DFT results

Formula & Space group & Functional & Remark & Result \\
\hline
Pt2ScB & P6_222 & r2SCAN & - & ρ 12.29 g/cc; energy above the convex hull of competing phases 11 meV/atom; E_coh 6.38 eV atom⁻¹; electronic DOS g(E_F) 0.16 per eV per atom \\
PtTi & R-3m & r2SCAN & - & ρ 12.77 g/cc; ⟨d_NN⟩ 2.744 Å; lattice parameter a 2.895 Å; unit-cell parameter c 13.05 Å; smallest separation between any platinum atom and another atom 2.744 Å \\
CsFeSiO4 & F-43m & r2SCAN & - & ρ 3.61 g/cc; energy above the convex hull of competing phases 37 meV/atom; E_coh 5.41 eV atom⁻¹ \\
ZnMnCaP2 & P2/m & r2SCAN & - & ρ 3.85 g/cc; energy above the convex hull of competing phases -5 meV/atom; E_coh 3.63 eV atom⁻¹ \\
a-Ta0.84Hf0.16O2.42 & - & r2SCAN+rVV10 & a learned potential made the glass & mass density 7.834 g/cc; Young's modulus 106.773 GPa; cation coordination number (mean) 5.785; average bond length d_avg 1.987 Å; formation energy per atom -3.121 eV atom⁻¹ \\
a-In0.59Sn0.24Si0.17O1.7 & - & r2SCAN+rVV10 & a learned potential made the glass & mass density 6.092 g/cc; Young's modulus 105.817 GPa; cation coordination number (mean) 5.415; average bond length d_avg 2.067 Å; formation energy per atom -1.994 eV atom⁻¹ \\
V9O17 & P1 & r2SCAN+U & - & ρ 4.65 g/cc \\
Ca7Ba5 & Pmm2 & r2SCAN & - & ρ 2.54 g/cc \\
MnSbSe4 & C2/m & optB86b-vdW & - & ρ 5.78 g/cc; energy above the convex hull of competing phases 38 meV/atom; electronic DOS g(E_F) 0.21 per eV per atom \\
BiLa2F11 & Ibam & r2SCAN & - & ρ 4.65 g/cc \\
amorphous silicon yttrium oxynitride (Si0.56Y0.44O1.384N0.264) & - & a learned potential & - & mass density 3.811 g/cc; number density of atoms 75.324 atoms/nm³; mean coordination number (CN) of cations 5.150 \\
Ti2ZrN4 & Cmcm & r2SCAN & - & ρ 5.56 g/cc; energy above the convex hull of competing phases 12 meV/atom; E_coh 6.62 eV atom⁻¹; electronic DOS g(E_F) 0.06 per eV per atom \\